Simulation summary

compound & space group & theory & result \\
\hline
wurtzite-derived ZnSiN2 & - & HSE & volume of the conventional unit cell 164.9 Å³; number of formula units Z 4 \\
Y3MoRu4 & #123 & PET-OMat-S (machine-learned potential) & volume of the conventional unit cell 147.6 Å³; number of atoms in the cell 8 \\
CsHS & #87 & r2SCAN+rVV10 & volume of the conventional unit cell 604.6 Å³; number of atoms in the cell 24 \\
Ta3Co2Cu3 & #189 & MACE-MPA-0 (machine-learned potential) & volume of the conventional unit cell (Z = 1) 114.8 Å³ \\
Ti2Nb2VFe & #12 & r²SCAN & volume of the conventional unit cell 192.1 Å³; number of formula units Z 2 \\
Ra2Pb(BO3)2 & #12 & r²SCAN & volume of the conventional unit cell (Z = 2) 345.2 Å³; volume per atom 15.69 Å³ \\
MgO & #216 & rigid-ion Morse (force field) & volume of the conventional unit cell (8 atoms) 97.00 Å³ \\
SrPd3Ga2 & #191 & r²SCAN & volume of the conventional unit cell 110.6 Å³; number of formula units Z 1 \\
Li3Lu2ScPt3Ge3 & #44 & GGA-PBEsol & volume of the conventional unit cell (Z = 2) 378.6 Å³ \\
Nb2CoNi3 & #194 & r²SCAN & volume of the conventional unit cell (12 atoms) 153.4 Å³ \\
Mg2Zn3O5 & #44 & r²SCAN & volume of the conventional unit cell 236.5 Å³; number of formula units Z 2 \\
Ti3NbN & Pm-3m & GGA-PBEsol & volume of the conventional unit cell (Z = 1) 70.50 Å³ \\
NH4Al(BH4)4 & #70 & r2SCAN+rVV10 & volume of the conventional unit cell 1737 Å³; number of atoms in the cell 208 \\
W & #225 & rSCAN & volume of the conventional unit cell 64.93 Å³; number of atoms in the cell 4 \\
CaFe2O4-type BaLa2O4 & - & SCAN & volume of the conventional unit cell 498.4 Å³; number of formula units Z 4 \\
HfRh4In2Si & #123 & GGA-PBEsol & volume of the conventional unit cell (Z = 1) 123.4 Å³ \\
TaW2Si6 & C2/m & r²SCAN & volume of the conventional unit cell (Z = 2) 247.6 Å³ \\
Ag2In3Sn2 & #12 & GGA-PBEsol & volume of the conventional unit cell 323.9 Å³; number of atoms in the cell 14 \\
InB2N2P & P3m1 & r²SCAN & volume of the conventional unit cell 133.1 Å³; number of atoms in the cell 12; volume per atom 11.09 Å³ \\
MoPt3 & #59 & r²SCAN & volume of the conventional unit cell (8 atoms) 121.6 Å³ \\
Ba2SiO4 & #70 & SCAN+rVV10 & volume of the conventional unit cell 964.4 Å³; number of atoms in the cell 56 \\
NiTiTeO6 & #146 & r2SCAN+U & volume of the conventional unit cell (hexagonal axes, 27 atoms) 302.4 Å³; volume per atom 11.20 Å³ \\
Sr2PtSn3 & #8 & r²SCAN & volume of the conventional unit cell 329.4 Å³; number of atoms in the cell 12 \\
Pb2Sm2O7 & #227 & r²SCAN & volume of the conventional unit cell (Z = 8) 1259 Å³ \\
Sc5Bi4Te & I4/m & r²SCAN & volume of the conventional unit cell (20 atoms) 536.2 Å³ \\
ScInO3 & #148 & WC & volume of the conventional unit cell (hexagonal axes) 363.7 Å³; number of atoms in the cell 30 \\
InCuSe & #67 & GGA-PBE & volume of the conventional unit cell 390.5 Å³; number of formula units Z 4; volume per atom 32.54 Å³ \\
K3Na3Cu6As4 & Cm & GGA-PBEsol & volume of the conventional unit cell 691.1 Å³; number of atoms in the cell 32; volume per atom 21.60 Å³ \\
LiScS2 & R-3m & r²SCAN & volume of the conventional unit cell (hexagonal axes, 12 atoms) 215.0 Å³ \\
Si2GeSn & R3m & GGA-PBE & volume of the conventional unit cell (hexagonal axes) 297.5 Å³; number of atoms in the cell 12 \\
C3H5N3O8 & Cmc21 & DFT-LDA & volume of the conventional unit cell (76 atoms) 696.6 Å³ \\
Ca3Co2O5 & #5 & r2SCAN+U & volume of the conventional unit cell (Z = 2) 249.4 Å³ \\